First-principles data

With r2SCAN with HSE06's shift, we obtain for In₀.₀₆Ga₀.₀₅Ge₀.₁₇Te₀.₇₂ glass (remark: a learned potential made the glass; this method failed a lab check: Tauc gap, between like materials) a calculated optical band gap Eg from the Tauc plot of 0.639 eV.
With r2SCAN with HSE06 band edges, we obtain for an As self-interstitial in NaW₂O₉As (space group P2₁2₁2₁) (in the growth environment that most promotes this defect) an E_f(q = +3, EF = E_VBM) of -7.01 eV.
With r2SCAN+rVV10, we obtain for hexagonal NaO(10-10) covered by tetragonal Si₃Ge(112) [diamond structure (110)] a work of separation of 2.29 J/m2, a shortest nearest-neighbour distance across the interface of 1.64 Å and an interface dipole of 2.82 eV.
With DFT (r2SCAN), we obtain for NbTaY₂Si₂ (space group P-4m2) a ΔEf of -0.68 eV/atom.
With HSE06 with spin–orbit coupling, we obtain for p-type conduction in ThNF (thorium nitride fluoride) (space group R-3m) a Seebeck coefficient α for a doping density of 1e+18/cm³ at 600 K of 696 μV K⁻¹, a Seebeck coefficient α for a doping density of 1e+19/cm³ at 600 K of 498 μV K⁻¹, a Seebeck coefficient α for a doping density of 1e+20/cm³ at 600 K of 300 μV K⁻¹ and a Seebeck coefficient α for a doping density of 1e+21/cm³ at 600 K of 107 μV K⁻¹.
Calculations on Zn₂FeZr₃ (space group P4/mmm) with DFT (r2SCAN) yield a partial DOS of Zr 4d states at EF per eV and Zr atom of 0.74, a partial DOS of Fe 3d states at EF per eV and Fe atom of 0.54 and a partial DOS of Zn 3d states at EF per eV and Zn atom of 0.012.
With DFT (r2SCAN), we obtain for Zn₄Cu₂Y (space group I4/mmm) a real part ε1 of the complex permittivity for 633 nm light of -4.0 and an imaginary part of the dielectric function at 633 nm of 19.
Calculations on dolomite-type barium titanium borate with Boltzmann equation in r2SCAN yield a wave-like tunneling fraction of the lattice thermal conductivity at 300 K from the Boltzmann transport equation with r2SCAN of 17.76 %, a κph anisotropy ratio (max/min, 300 K, r2SCAN-BTE) of 3.75, a lattice thermal conductivity along the least conductive direction at 300 K (BTE, r2SCAN) of 0.97 W/m·K, a mean relative phonon linewidth at 300 K (BTE, r2SCAN) of 4.81 % and an orientationally averaged κ_lat at 300 K from r2SCAN of 2.74 W/m·K.